DFT results

Cs$_2$HgPb [Cmcm]; GGA-PBE; density: 5.55 g cm⁻³; E$_{coh}$: 1.37 eV per atom
CaLu$_2$BiPo$_2$ [P$\bar{3}$m1]; r2SCAN+rVV10; density: 9.14 g cm⁻³; energy relative to competing phases: 16 meV per atom; E$_{coh}$: 4.31 eV per atom; density of states at the Fermi level: 0.26 per eV per atom
BeTaN$_2$ [P6$_3$mc]; r²SCAN; density: 9.53 g cm⁻³; energy relative to competing phases: 165 meV per atom; E$_{coh}$: 6.44 eV per atom; density of states at the Fermi level: 0.44 per eV per atom
Ac$_2$NiReO$_6$ [P2$_1$/c]; r2SCAN+U; density: 10.17 g cm⁻³; energy relative to competing phases: 85 meV per atom
Th$_2$Mn$_3$Fe [C2]; r²SCAN; density: 9.67 g cm⁻³; E$_{coh}$: 4.32 eV per atom; density of states at the Fermi level: 1.09 per eV per atom
α-KNO$_3$; r²SCAN; density: 2.16 g cm⁻³; energy relative to competing phases: -144 meV per atom; E$_{coh}$: 3.89 eV per atom [lab value: density 2.1 g/cm³ (298 K), cohesive energy 1804.1 kJ/mol, or 3.7396 eV per atom (enthalpy of atomisation at 298.15 K)]
K3CuO2 [P42/mnm]; r²SCAN; density: 2.81 g cm⁻³; energy relative to competing phases: 9 meV per atom; E$_{coh}$: 3.21 eV per atom
U$_2$Co$_3$Ge [P6$_3$/mmc]; r²SCAN; density: 13.81 g cm⁻³; energy relative to competing phases: -17 meV per atom; E$_{coh}$: 5.10 eV per atom; density of states at the Fermi level: 0.97 per eV per atom
Mn$_2$OSe [I$\bar{4}$2d]; r2SCAN+rVV10; density: 4.93 g cm⁻³; energy relative to competing phases: 21 meV per atom; E$_{coh}$: 4.53 eV per atom
MgCdF$_4$ [I4$_1$/a]; r²SCAN; density: 4.87 g cm⁻³; energy relative to competing phases: 65 meV per atom; E$_{coh}$: 4.14 eV per atom
GdMnB$_4$ [Cmmm]; r²SCAN; density: 7.17 g cm⁻³; E$_{coh}$: 5.95 eV per atom; density of states at the Fermi level: 0.26 per eV per atom
TlPrTe$_2$ [R$\bar{3}$m]; GGA-PBE; density: 6.63 g cm⁻³; energy relative to competing phases: -42 meV per atom [lab value: density 6.76 g/cm³ (α-NaFeO2 type, X-ray density)]
ThGeTe [I4/mmm]; GGA-PBE; density: 8.73 g cm⁻³; energy relative to competing phases: -87 meV per atom; E$_{coh}$: 5.14 eV per atom; density of states at the Fermi level: 0.23 per eV per atom [lab value: ThGeTe (tetragonal): density 8.97 g/cm³ (powder, X-ray density)]
As$_2$O$_2$S [Pmn2$_1$]; r2SCAN+rVV10; density: 3.81 g cm⁻³; energy relative to competing phases: 59 meV per atom; E$_{coh}$: 3.84 eV per atom
tetragonal barium tetrafluorostannate; r²SCAN; density: 5.29 g cm⁻³; energy relative to competing phases: -26 meV per atom; E$_{coh}$: 4.81 eV per atom [lab value: density 5.15 g/cm³ (tetragonal, X-ray density)]
Tc$_3$N$_2$ [P3m1]; r²SCAN; density: 9.68 g cm⁻³; energy relative to competing phases: 78 meV per atom; E$_{coh}$: 5.78 eV per atom; density of states at the Fermi level: 0.41 per eV per atom
WO$_3$ [I23]; r2SCAN+rVV10; density: 7.43 g cm⁻³; energy relative to competing phases: -65 meV per atom; E$_{coh}$: 6.57 eV per atom [lab value: WO3 (P21/c): density 7.16 g/cm³, cohesive energy 2439.8 kJ/mol (standard enthalpy of atomisation at 298 K)]
zinc-blende GaP, +1.6% biaxial strain parallel to (001); GGA-PBEsol; density: 4.091 g cm⁻³; average distance from each atom to its closest neighbor: 2.368 Å; shortest center-to-vertex distance in the Ga coordination polyhedron: 2.368 Å; maximum first-shell Ga–neighbour separation r$_{max}$: 2.368 Å; out-of-plane strain ε$_⊥$ for the (001) orientation: -1.454 % [lab value: unstrained GaP (cubic -43m, F-43m): density 4130 kg/m³]
CsNaSe2 [R-3m]; r²SCAN; density: 3.60 g cm⁻³; energy relative to competing phases: 415 meV per atom; E$_{coh}$: 2.39 eV per atom; density of states at the Fermi level: 0.55 per eV per atom
VMnSi [P4/nmm]; GGA-PBE; density: 5.80 g cm⁻³; energy relative to competing phases: 130 meV per atom; E$_{coh}$: 5.00 eV per atom; density of states at the Fermi level: 0.58 per eV per atom
C14 HfAl2 [P63/mmc]; r²SCAN; density: 7.53 g cm⁻³; energy relative to competing phases: -50 meV per atom; E$_{coh}$: 5.03 eV per atom; density of states at the Fermi level: 0.28 per eV per atom [lab value: density 7.532 g/cm³ (X-ray)]
Sr$_2$CuO$_2$I [R$\bar{3}$m]; r2SCAN+rVV10; density: 4.67 g cm⁻³; energy relative to competing phases: 35 meV per atom; E$_{coh}$: 4.69 eV per atom
V$_2$O$_5$ [I4$_1$]; r2SCAN+U; density: 1.84 g cm⁻³; energy relative to competing phases: 50 meV per atom [lab value: V2O5 (orthorhombic, Pmmn): density 3.35 g/cm³ (theoretical density)]
NaLiCu2O2 [Imm2]; r²SCAN; density: 3.88 g cm⁻³; E$_{coh}$: 3.84 eV per atom
BaBeF$_4$ [I4$_1$/a]; r²SCAN; density: 4.40 g cm⁻³; energy relative to competing phases: 36 meV per atom; E$_{coh}$: 5.46 eV per atom
alpha-PbO2-type MnF$_2$; r²SCAN; density: 4.03 g cm⁻³; energy relative to competing phases: -212 meV per atom; E$_{coh}$: 4.56 eV per atom [lab value: density 3.99 g/cm³ (orthorhombic high-pressure phase (II), X-ray density, X-ray diffraction); MnF2 (P42/mnm): cohesive energy 294.8 kcal/mol]
SrEuZr$_2$O$_6$ [Pmn2$_1$]; r²SCAN; density: 6.23 g cm⁻³; energy relative to competing phases: 1 meV per atom; E$_{coh}$: 6.82 eV per atom
AgBiO$_2$ [C2/m]; r²SCAN; density: 7.85 g cm⁻³; energy relative to competing phases: 51 meV per atom; E$_{coh}$: 3.52 eV per atom
CuGaBr$_4$ [P$\bar{4}$2c]; r²SCAN; density: 4.24 g cm⁻³; energy relative to competing phases: -38 meV per atom; E$_{coh}$: 2.79 eV per atom
Zr$_2$Ru$_3$Sb$_2$ [R3m]; r2SCAN+rVV10; density: 9.48 g cm⁻³; E$_{coh}$: 6.05 eV per atom
CsRbMo$_2$F$_6$ [F$\bar{4}$3m]; r2SCAN+U; density: 4.52 g cm⁻³
ScTi$_3$N$_5$ [Cm]; r2SCAN+rVV10; density: 4.24 g cm⁻³; E$_{coh}$: 6.56 eV per atom